First-principles data

* monoclinic Mg4Ag5PdSn2 (space group Cm): PBEsol bulk modulus B0 82 GPa
* monoclinic Y4TiO4Se4 (space group C2/m): r2SCAN Bader volume averaged over Y sites 13.6 Å3, Bader volume averaged over Ti sites 8.6 Å3, Bader volume averaged over O sites 12.4 Å3, Bader volume averaged over Se sites 33.9 Å3